Computed values

According to HSE06 with spin–orbit coupling, holes in SrPtGe in No. 198 has a thermopower at 600 K for a doping level of 1e+18 cm⁻³ of 13 uV/K, a thermopower at 600 K for a doping level of 1e+19 cm⁻³ of 13 uV/K, a thermopower at 600 K for a doping level of 1e+20 cm⁻³ of 13 uV/K and a thermopower at 600 K for a doping level of 1e+21 cm⁻³ of 14 uV/K. According to r2SCAN with spin–orbit coupling, holes in BaTe2O6 in Cmcm has a thermopower at 600 K for a doping level of 1e+18 cm⁻³ of 762 uV/K, a thermopower at 600 K for a doping level of 1e+19 cm⁻³ of 564 uV/K, a thermopower at 600 K for a doping level of 1e+20 cm⁻³ of 367 uV/K and a thermopower at 600 K for a doping level of 1e+21 cm⁻³ of 177 uV/K. According to HSE06 with spin–orbit coupling, holes in SiO2 in No. 122 has a thermopower at 600 K for a doping level of 1e+18 cm⁻³ of 843 uV/K, a thermopower at 600 K for a doping level of 1e+19 cm⁻³ of 644 uV/K, a thermopower at 600 K for a doping level of 1e+20 cm⁻³ of 447 uV/K and a thermopower at 600 K for a doping level of 1e+21 cm⁻³ of 256 uV/K. At the HSE06 with spin–orbit coupling level, holes in 2H-LiNbS2 shows a thermopower at 600 K for a doping level of 1e+18 cm⁻³ of 501 uV/K, a thermopower at 600 K for a doping level of 1e+19 cm⁻³ of 305 uV/K and a thermopower at 600 K for a doping level of 1e+20 cm⁻³ of 135 uV/K. According to r2SCAN with spin–orbit coupling, electrons in NH4LiBeF4 in No. 33 has a thermopower at 600 K for a doping level of 1e+18 cm⁻³ of -527 uV/K, a thermopower at 600 K for a doping level of 1e+19 cm⁻³ of -330 uV/K and a thermopower at 600 K for a doping level of 1e+20 cm⁻³ of -150 uV/K. At the HSE06 with spin–orbit coupling level, holes in NbV3O10 in No. 115 shows a thermopower at 600 K for a doping level of 1e+18 cm⁻³ of 688 uV/K, a thermopower at 600 K for a doping level of 1e+19 cm⁻³ of 490 uV/K, a thermopower at 600 K for a doping level of 1e+20 cm⁻³ of 294 uV/K and a thermopower at 600 K for a doping level of 1e+21 cm⁻³ of 117 uV/K. At the r2SCAN with spin–orbit coupling level, electrons in Rb3(B12H12)Cl in No. 166 shows a thermopower at 600 K for a doping level of 1e+18 cm⁻³ of -482 uV/K, a thermopower at 600 K for a doping level of 1e+19 cm⁻³ of -287 uV/K and a thermopower at 600 K for a doping level of 1e+20 cm⁻³ of -117 uV/K. At the r2SCAN with spin–orbit coupling level, electrons in NaMgF3 in Pnma shows a thermopower at 600 K for a doping level of 1e+18 cm⁻³ of -506 uV/K, a thermopower at 600 K for a doping level of 1e+19 cm⁻³ of -310 uV/K and a thermopower at 600 K for a doping level of 1e+20 cm⁻³ of -133 uV/K.